First-principles data

| Formula | Space group | Method | Magnetic moment [μB/atom] |
|---|---|---|---|
| Li₂VCl₄ | Imma, orthorhombic | r2SCAN+rVV10 | 0.00 |